{"compound": "Ga1 Mg2 N4 P1", "space_group": "#31", "system": "magnesium-site lithium", "method": "r2SCAN with HSE06 band edges", "remark": "further charges may be stable", "number of unpaired electrons per defect of charge 0": 1, "number of unpaired electrons per defect of charge -1": 0.00}
{"compound": "As1 Au1 S1", "space_group": "#29", "method": "r2SCAN+rVV10", "F_vib(50 K) [meV per atom]": 33, "F_vib(100 K) [meV per atom]": 28, "F_vib(200 K) [meV per atom]": 8, "F_vib(298 K) [meV per atom]": -23, "F_vib(600 K) [meV per atom]": -159, "F_vib(1000 K) [meV per atom]": -399}
{"compound": "Ag6 Cu1", "space_group": "#12", "method": "DFT-r2SCAN", "density of electronic states at ε_F [per eV per atom]": 0.27}
{"compound": "Hf1 Nb1 Ru1 Zn1", "space_group": "#139", "system": "shear strain of +3.38% between the [001] and [110] directions", "method": "MACE-MPA-0 (machine-learned potential)", "remark": "doubtful: it relaxed to a cell whose proportions differ from the given one's by over 8%", "strain energy [meV per atom]": 2.569, "shear stress σ_s [GPa]": 1.525}
{"compound": "S2 Se1 Sn1 Zn2", "space_group": "#156", "method": "DFT (LDA)", "conduction-band effective mass [mₑ]": 0.42}
{"compound": "Ni2Si", "space_group": "P-62m", "method": "DFT-r2SCAN", "Drude plasma frequency in the a direction [eV]": 3.6, "ħω_p,c [eV]": 4.8, "experimental value": "Ni2Si (Pnma): plasma energy 2.4 eV (optical)"}
{"compound": "Hf1 Mn10 Si2", "space_group": "#63", "method": "DFT-r2SCAN", "density of electronic states at ε_F [per eV per atom]": 0.58}
{"compound": "LuNb2Al4", "space_group": "I4/mmm", "system": "+2% biaxial strain in the (001) plane", "method": "DFT-r2SCAN", "computed band gap E_g [eV]": 0.00}
{"compound": "Ba1 Mn1 S3", "space_group": "#62", "method": "DFT-r2SCAN", "shear modulus of elasticity [GPa]": 18.5, "modulus of elasticity in tension [GPa]": 48.9, "Poisson ratio (ν)": 0.32, "volumetric mass density [g cm⁻³]": 4.25, "bulk modulus −V(∂P/∂V) [GPa]": 45.0, "universal elastic anisotropy (A_U)": 1.9}
{"compound": "monoclinic ZrO2", "space_group": "#14", "system": "vacant oxygen site adjacent to zirconium-site germanium", "method": "DFT-HSE06", "metastable E(2+/+) - E_VBM [eV]": 3.52, "metastable E_CBM - E(2+/+) [eV]": 1.69, "metastable E(+/0) - E_VBM [eV]": 2.59, "metastable E_CBM - E(+/0) [eV]": 2.62}
{"compound": "(110) Hg4 Mg1 Te5 surface", "space_group": "#82", "method": "r2SCAN+rVV10", "surface energy [J/m²]": 0.35}
{"compound": "Al3 Nb12 Ti1", "space_group": "#47", "method": "DFT-r2SCAN", "plasma energy [eV]": 2.97, "RMS Fermi velocity [×10⁵ m/s]": 2.23, "ρλ [×10⁻¹⁶ Ω m²]": 13.7, "smallest intraband plasma frequency [eV]": 2.94, "largest intraband plasma frequency [eV]": 2.98, "product of resistivity and electron mean free path along the most favourable axis [×10⁻¹⁶ Ω m²]": 13.7}
{"compound": "Fe3 Mo4", "space_group": "#65", "system": "neutral vacant molybdenum site (14-fold site), cell size N_atoms = 42", "method": "HISS", "density of states N(E) averaged over approximately E_F ± 0.4 eV [states/eV per atom]": 0.502, "spin polarization near the Fermi level [%]": -1.88, "total spin magnetic moment of the cell [Bohr magnetons]": 1.575, "maximum spin magnetic moment on a single atom [Bohr magnetons]": 3.076}
{"compound": "zinc-blende MgSe", "system": "magnesium-site lithium", "method": "r2SCAN+rVV10 with HSE06 band edges", "remark": "further charges may be stable", "emission FWHM at 300 K for electron capture in charge state 0 [eV]": 0.48}
{"compound": "Ca2CuGa3Ge4", "space_group": "P-4m2", "method": "DFT-r2SCAN", "absolute value of eQV_zz/h at the copper nucleus [MHz]": 8.40, "Cu NQR frequency ν_NQR (highest line) [MHz]": 4.20}
{"compound": "SmIr2B2", "space_group": "Fddd", "method": "DFT-r2SCAN", "plasma energy [eV]": 4.03, "RMS Fermi velocity [×10⁵ m/s]": 4.73, "ρλ [×10⁻¹⁶ Ω m²]": 15.7, "smallest intraband plasma frequency [eV]": 3.42, "largest intraband plasma frequency [eV]": 4.97, "product of resistivity and electron mean free path along the most favourable axis [×10⁻¹⁶ Ω m²]": 10.8}